{"compound": "ZrNF (zirconium nitride fluoride)", "space_group": "R-3m", "method": "r²SCAN", "compression modulus [GPa]": 184}
{"compound": "strontium nickel rhodium phosphide (SrNiRhP2)", "space_group": "I-4m2", "method": "r²SCAN", "remark": "metallic, and in good metals electrons carry most of the heat", "K/μ": 2.69, "longitudinal speed of sound [km/s]": 4.61, "transverse wave speed cT [km/s]": 2.30, "vm [km/s]": 2.58, "Debye temperature TD [K]": 294, "minimum lattice contribution to the thermal conductivity [W/(m·K)]": 0.75}
{"compound": "covellite copper(II) sulphide", "space_group": "P63/mmc", "system": "holes", "method": "HSE06 + SOC", "maximum PF/τ at room temperature [×10¹⁰ W/(m K² s)]": 0.55, "maximum PF/τ at 600 K [×10¹⁰ W/(m K² s)]": 2.4, "maximum PF/τ at 900 K [×10¹⁰ W/(m K² s)]": 6.3}
{"compound": "intermetallic MgHfZn17", "space_group": "R3m", "method": "r²SCAN", "size of the Hf NMR quadrupolar coupling CQ [MHz]": 387, "highest Hf NQR frequency [MHz]": 83.0}
{"compound": "cerium ruthenium silicide (CeRu2Si2)", "space_group": "I4/mmm", "method": "rVV10", "site-resolved spin magnetic moment of Ce [μB]": 0.00}
{"compound": "intermetallic Mg3Bi", "space_group": "P63/mmc", "method": "r²SCAN", "Drude plasma frequency [eV]": 5.86, "vF,rms [×10⁵ m/s]": 9.24, "interconnect figure of merit ρλ [×10⁻¹⁶ Ω m²]": 13.7, "smallest principal plasma frequency [eV]": 5.33, "highest plasma frequency ωp in any direction [eV]": 6.78, "ρλ product along the best axis [×10⁻¹⁶ Ω m²]": 10.6}
{"compound": "sodium yttrium aluminum carbide (NaY2Al7C7)", "space_group": "R3m", "system": "(0001) slab", "method": "r²SCAN", "remark": "may be polar", "surface energy per unit area [J m⁻²]": 0.67}
{"compound": "calcium silver antimonide (Ca6Ag5Sb)", "space_group": "Immm", "method": "r²SCAN", "hyperbolic bandwidth [eV]": 0.00, "average interband contribution to Im(ε) in the 800–2500 nm range": 27}
{"compound": "indium gallium sulfide (InGaS2)", "space_group": "P3m1", "method": "TASK", "me* [m₀]": 0.27}
{"compound": "zirconium nitride (Zr11N12)", "space_group": "R-3m", "method": "r²SCAN", "heat of formation [eV/atom]": -1.74}
{"compound": "Na2BaP2O7", "space_group": "R32", "method": "r²SCAN", "heat of formation [eV/atom]": -2.60}
{"compound": "intermetallic Mg2Zn3Ga", "space_group": "Cm", "method": "r²SCAN", "maximum ρλ over the transport axes [×10⁻¹⁶ Ω m²]": 12.2}